DFT results

Calculations on TmRh3B in Pm-3m with r2SCAN yield a volume-normalised absorption cross-section of a small spherical particle in water over 400–700 nm of 10 μm²/μm³ and a volume-normalised absorption cross-section of a small spherical particle in water over 700–1350 nm of 3.6 μm²/μm³.

With HSE06 + SOC, we obtain for Bi4Te3Se3 in Cm an intrinsic Seebeck coefficient along the direction of highest electrical conductivity at room temperature of -39 μV/K, an intrinsic Seebeck coefficient along the direction of highest electrical conductivity at 600 K of -37 μV/K, an intrinsic Seebeck coefficient along the direction of highest electrical conductivity at 900 K of -44 μV/K, an intrinsic S at room temperature along the principal axis with the second-largest σ of -69 μV/K, an intrinsic S at T = 600 K along the principal axis with the second-largest σ of -63 μV/K and an intrinsic S at T = 900 K along the principal axis with the second-largest σ of -67 μV/K.

With r2SCAN, we obtain for Sc2FeCo2 in Immm a mean Bader basin volume V_Bader of Sc of 11.3 Å3, a mean Bader basin volume V_Bader of Fe of 17.4 Å3 and a mean Bader basin volume V_Bader of Co of 18.7 Å3.

Calculations on Y3CoGa5 in P-62m with r2SCAN yield an avg. Im ε_inter for λ from 800 to 2500 nm of 27.

Calculations on CdAl2Cl8 in Pc with r²SCAN+rVV10 yield a B/G of 1.89, a longitudinal sound velocity v_L of 3.02 km s⁻¹, a speed of sound (transverse waves) of 1.68 km s⁻¹, an average speed of sound of 1.87 km s⁻¹, a Debye temperature (Θ_D) of 188 K and a κ_min of 0.40 W/mK.

Calculations on AgP15 in P-1 (at 300 K) with r²SCAN+rVV10 yield a κ_L of 2.9 W/mK, a lattice thermal conductivity κ_pure of isotopically pure material of 2.9 W/mK, a lattice contribution to the thermal conductivity with 100 nm grains of 2.2 W/mK, a lattice thermal diffusivity of 1.7 mm²/s, a C_V/V of 1.72 MJ/(m³ K) and an anharmonic phonon linewidth as a percentage of phonon frequency (weighted by heat capacity) of 1.6.

Calculations on a neutral Ni-site vacancy (V_Ni) (site 1 of 2) in Sc5PdNi4 in P4/mmm (40-atom cell) with r²SCAN+rVV10 yield a mean density of states in a window of roughly ±0.4 eV centred on E_F of 0.666 states/eV per atom.

Calculations on Sr4RuO6 in R-3c with PBEsol+DMFT at 600 K yield a magnetic-ion contribution to the states at the poorer edge of the DMFT gap (0 if there is no gap or a wide band sets it) of 67 %.

With r2SCAN, we obtain for ScWMo4 in C2/m a volume of 16 Å^3/atom.

Calculations on Cd3ZnS2Te2 in R3m with HSE06 yield an E_form of -0.7 eV per atom.

With r²SCAN+U, we obtain for MnPtF6 in R-3 (at 600 K) a percentage ratio of third-order to harmonic forces under classical thermal sampling of 26, a percentage share of four-phonon interactions in the scattering of heat-conducting phonons of 20 and a Wigner coherence term as a percentage of total κ_L of 14.

With r²SCAN + SOC, we obtain for Mg5TeSe4 in I-4m2 a valence-band spin splitting of 0.00 meV and a spin-orbit-induced spin splitting in the conduction band of 0.00 meV.